Simulation summary

According to r2SCAN, Sn3PdBa2 (Fmmm, #69) has a bulk modulus of 43 GPa.